r2SCAN meta-GGA gives AlAsGaIn$_{2}$Sb$_{3}$ [P1] (+1% (001) biaxial strain) a ΔE vs. the undeformed cell of 1.480 meV/atom and a mean biaxial stress (tension positive) of 0.775 GPa.

EAM (force field) gives Zr2CoNi [P21/m] (+1% biaxial strain in the (001) plane, other dimensions held) (remark: doubtful: it relaxed to a cell whose proportions differ from the given one's by over 8%) a ΔE vs. the undeformed cell of 2.749 meV/atom and a mean biaxial stress (tension positive) of 2.690 GPa.

PET-OMat-S (machine-learned potential) gives PdPtTi$_{6}$ [Pm$\bar{3}$] (+2.25% (110) biaxial strain) a ΔE vs. the undeformed cell of 9.502 meV/atom and a mean biaxial stress (tension positive) of 4.140 GPa.

r2SCAN meta-GGA gives AgAu$_{2}$CuIn$_{4}$Te$_{8}$ [Amm2] (+3% (001) biaxial strain) a ΔE vs. the undeformed cell of 7.842 meV/atom and a mean biaxial stress (tension positive) of 1.281 GPa.

r2SCAN+D4 gives B$_{4}$Ga$_{3}$P$_{7}$ [I$\bar{4}$m2] (-3% (100) biaxial strain, out-of-plane dimension fixed) a ΔE vs. the undeformed cell of 29.85 meV/atom and a mean biaxial stress (tension positive) of -11.38 GPa.

GFN1-xTB (tight binding) predicts that In3P2As [P-3m1] (-0.5% uniaxial strain along [0001]) has a ΔE vs. the undeformed cell of 0.019 meV/atom and a uniaxial normal stress (compression negative) of -0.283 GPa.

EAM (force field) predicts that Au$_{3}$Zr [Pmmn] (-1.5% (010) biaxial strain) (remark: doubtful: it relaxed to a cell whose proportions differ from the given one's by over 8%) has a ΔE vs. the undeformed cell of 3.205 meV/atom and a mean biaxial stress (tension positive) of -1.673 GPa.

r2SCAN meta-GGA gives Al$_{2}$C$_{2}$Cr$_{3}$Nb [P3m1] (-2% (0001) biaxial strain) a ΔE vs. the undeformed cell of 11.97 meV/atom and a mean biaxial stress (tension positive) of -8.316 GPa.